Computed values

| Crystal | Symmetry | Method | Remark | Result |
|---|---|---|---|---|
| PtSi2P4 | Pca2_1 | r2SCAN+rVV10 | - | unit cell volume (28 atoms) 521.9 Å³; volume per atom 18.64 Å³ |
| Ca2Au | I4/mmm | TM | - | volume of the conventional unit cell 172.1 Å³; number of atoms in the cell 6; volume per atom 28.68 Å³ |
| Ta3MoGa2C2 | P3m1 | PBEsol | - | unit cell volume (8 atoms) 110.1 Å³ |
| cubic PuAl3 | - | PBEsol | not the ground state | conventional cell volume 74.99 Å³; number of atoms in the cell 4 |
| InSbO2 | R-3m | SG4 | - | volume of the conventional unit cell (hexagonal axes, Z = 3) 190.4 Å³; volume per atom 15.87 Å³ |
| Pt4Si | I4/m | PET-MAD-S 1.6 (machine-learned potential) | - | cell volume 153.0 Å³; number of formula units Z 2 |
| Ga3AlP2As2 | Fmm2 | GFN1-xTB (tight binding) | - | volume of the unit cell 726.3 Å³; number of formula units Z 4; volume per atom 22.70 Å³ |
| Al2V4O9 | P321 | r2SCAN | - | volume of the conventional unit cell (Z = 2) 283.8 Å³; volume per atom 9.460 Å³ |
| TiW2Ru5Al2 | P4/mmm | r2SCAN | - | conventional cell volume (Z = 1) 140.9 Å³ |
| HfGeN2O | I4mm | PBEsol | - | volume of the unit cell 152.0 Å³; number of formula units Z 2 |
| Ni2OCl2 | I4_1/amd | r2SCAN | - | unit cell volume (20 atoms) 326.9 Å³ |
| Tl2Te5 | I4/m | PBEsol | - | volume of the conventional unit cell 469.5 Å³; number of atoms in the cell 14 |
| InS | P6_3/mmc | MACE-MPA-0+D3(BJ) (machine-learned potential) | - | conventional cell volume (Z = 4) 217.0 Å³; volume per atom 27.12 Å³ |
| Zn4TeSSe2 | Pm | Stillinger-Weber (force field) | - | unit cell volume 188.6 Å³; number of formula units Z 1 |
| Ni3SnTe4 | P-3m1 | r2SCAN+rVV10 | - | cell volume (Z = 10) 1710 Å³ |
| HgGa4As4S | R3m | r2SCAN | - | unit cell volume (hexagonal axes, Z = 3) 699.3 Å³ |